First-principles data

Compound; Space group; Method; Result
HB₂O₂; I4̄2d; DFT (PBE); "unit cell volume (Z = 8) 1307 Å³; volume per atom 32.67 Å³"
bismuth uranium oxide (Bi₂UO₆); P3̄m1; r2SCAN meta-GGA; "unit cell volume 125.0 Å³; number of atoms in the cell 9"
Cd3Ge4Te7; R3; r2SCAN+rVV10; "unit cell volume (hexagonal axes, Z = 3) 1147 Å³; volume per atom 27.32 Å³"
calcium manganese nickel arsenide (Ca₃Mn₂Ni₄As₆); I4/mmm; r2SCAN meta-GGA; unit cell volume (Z = 2) 536.7 Å³
SnSb₂O₆; C2/c; HISS+SOC; "unit cell volume (Z = 4) 447.8 Å³; volume per atom 12.44 Å³"
ThNCl; P4/nmm; HSE06 hybrid DFT; "unit cell volume 116.2 Å³; number of atoms in the cell 6"
spinel Mg₂SiO₄; -; revTPSS; "unit cell volume (Z = 8) 531.7 Å³; volume per atom 9.494 Å³"
beta-InI₃O₉; -; r2SCAN+rVV10; "unit cell volume (hexagonal axes) 1150 Å³; number of formula units Z 6"